Computed values

1. tetragonal intermetallic Er2Os3Ga10 (P4/mbm, tetragonal): r2SCAN real relative permittivity (n² − k²) at 633 nm 14, absorptive part ε_2 of the complex permittivity for 633 nm light 16
2. monoclinic Y5Se5S2 (C2/m, monoclinic): r2SCAN+rVV10 real relative permittivity (n² − k²) at 633 nm 5.3, absorptive part ε_2 of the complex permittivity for 633 nm light 0.85
3. hexagonal intermetallic Zr2VIr3 (P63/mmc, hexagonal): r2SCAN real relative permittivity (n² − k²) at 633 nm 2.3, absorptive part ε_2 of the complex permittivity for 633 nm light 35
4. MgIr3B (R-3m): r2SCAN real relative permittivity (n² − k²) at 633 nm -5.4, absorptive part ε_2 of the complex permittivity for 633 nm light 20
5. orthorhombic intermetallic MgRhCuIn (Pmmm, orthorhombic): r2SCAN real relative permittivity (n² − k²) at 633 nm -0.89, absorptive part ε_2 of the complex permittivity for 633 nm light 8.2
6. rhombohedral InHfSe2 (indium hafnium selenide) (R3m, rhombohedral): r2SCAN+rVV10 real relative permittivity (n² − k²) at 633 nm 8.9, absorptive part ε_2 of the complex permittivity for 633 nm light 3.6
7. cubic Na2ZrOsO6 (sodium zirconium osmium oxide) (Fm-3m, cubic): r2SCAN real relative permittivity (n² − k²) at 633 nm 3.0, absorptive part ε_2 of the complex permittivity for 633 nm light 0.25
8. orthorhombic intermetallic RhPtGa3 (Immm, orthorhombic): r2SCAN real relative permittivity (n² − k²) at 633 nm -4.5, absorptive part ε_2 of the complex permittivity for 633 nm light 18